First-principles data

At the r2SCAN with spin–orbit coupling level, holes in orthorhombic AgB3O5 (Pna21) (remark: The holes are so heavy that they may hop rather than move in bands, which the calculation assumes) shows a thermopower at 900 K for a doping level of 1e+18 cm⁻³ of 854 uV/K, a thermopower at 900 K for a doping level of 1e+19 cm⁻³ of 656 uV/K, a thermopower at 900 K for a doping level of 1e+20 cm⁻³ of 457 uV/K and a thermopower at 900 K for a doping level of 1e+21 cm⁻³ of 258 uV/K.

At the r²SCAN level, monoclinic Ba5B4O10F2 (C2/c) shows a Pugh's ductility index (B/G) of 2.65, a compressional wave velocity of 4.60 km/s, a shear wave velocity of 2.31 km/s, an average sound velocity of 2.59 km/s, a TD of 312 K and a theoretical minimum κL of 0.84 W m⁻¹ K⁻¹.

According to BLYP, monoclinic Al4N2PSb (Pm) has an electronic DOS in a window of about ±0.2 eV centered on the Fermi energy of 0.117 states/eV per atom.

According to r²SCAN, cubic YZrNi4 (F-43m) has a reflectance trough wavelength of 450 nm and a reflectance at the dip of 54 %.

According to r2SCAN+U, K2Ca2NpO6 (C2/m) has a zz component of the K electric-field-gradient tensor in its principal axis system of -3.16 ×10²¹ V/m², a (Vxx − Vyy)/Vzz at the K site of 0.34, a magnitude of CQ(K) of 4.61 MHz, a highest K NQR frequency of 2.35 MHz, a zz component of the Ca electric-field-gradient tensor in its principal axis system of 3.33 ×10²¹ V/m² and a (Vxx − Vyy)/Vzz at the Ca site of 0.05.

At the r²SCAN level, rhombohedral La6CoZnIn2 (R-3) shows an average volume of lanthanum atoms by Bader partitioning of 28.3 Å3, an average volume of cobalt atoms by Bader partitioning of 22.7 Å3, an average volume of zinc atoms by Bader partitioning of 29.0 Å3 and an average volume of indium atoms by Bader partitioning of 34.9 Å3.

At the vdW-DF-cx level, a neutral Rh-site vacancy (VRh) in monoclinic RhBi4 (C2/m) (30-atom cell, Rh-rich) (remark: doubtful: it includes the strain energy of another functional's geometry) shows a formation energy E_f of 0.96 eV.

At the r²SCAN level, rhombohedral Na2SiSeO6 (R3) (+2.25% biaxial strain in the (11-20) plane) shows a computed energy gap of 3.42 eV.

At the r²SCAN level, tetragonal Ti2RuO6 (I41/amd) shows a mass density of 4.65 g cm⁻³, a decomposition energy ΔEd (compound minus competing phases) of 109 meV atom⁻¹, a cohesive energy of 6.14 eV/atom and a DOS at EF of 0.22 per eV per atom.

According to r2SCAN+rVV10 shifted to the HSE06 gap, Tl4Sc3USe8 (R-3m) has a RI at 589 nm (polarization ⊥ c) of 2.71 and a real part of the refractive index for E ∥ c at 589 nm of 3.15.

At the r2SCAN+D3(BJ) level, an atomically thin sheet of monoclinic TaSn3S2Se6 (P2/m) (1 layer) shows a computed energy gap of 0.00 eV.

At the r2SCAN+rVV10 with HSE06 band edges level, HfGeO4(001) [I41/a] on a BAs(100) [F-43m] substrate shows a VBO (HfGeO4 − BAs) of -5.25 eV and a CBO (HfGeO4 − BAs) of -0.76 eV.